Calculated properties

## monoclinic NpY2Na2Se6 (space group #12)
DFT-HSE06 results
calculated Eg^dir: 2.51 eV

## orthorhombic Bi2PdCa (space group #63)
r2SCAN+rVV10 results
(ρλ)_max (worst transport axis): 30.0 ×10⁻¹⁶ Ω m²

## orthorhombic Al2ZnPt2NiZr3 (space group #38)
DFT-r2SCAN results
per-atom electron population of the occupied Zn(3d) states: 9.9
occupied Zn 3d band centre relative to EF: -7.21 eV
per-atom electron population of the occupied Al(3p) states: 2.5
occupied Al 3p band centre relative to EF: -3.09 eV

## tetragonal CoSr2LiN2 (space group #136), at 300 K
DFT-r2SCAN results
wavenumber below which vibrational modes carry 50% of the heat current: 70 cm^-1
wavenumber below which vibrational modes carry 90% of the heat current: 138 cm^-1

## monoclinic Ni2CaO4 (space group #13)
r2SCAN+U results
shortest Ni–O bond length: 1.87 Å
shortest Ca–O bond length: 2.29 Å

## cubic Ge (110)/tetragonal CuInS2 (110)
DFT-HSE06 results
remark: not checked against measurements
valence band offset of Ge with respect to CuInS2: 1.06 eV
conduction band offset of Ge with respect to CuInS2: 0.58 eV

## tetragonal Zn2CdMgO4 (space group #119), +3% biaxial strain in the (001) plane, other dimensions held
PBEsol+D3(BJ) results
calculated minimum direct band gap: 1.617 eV

## rhombohedral Ga2Hg3Se6 (space group #146)
r2SCAN+rVV10 results
calculated density: 6.76 g/cm³
energy relative to competing phases: 52 meV per atom
cohesive energy of the solid: 2.65 eV per atom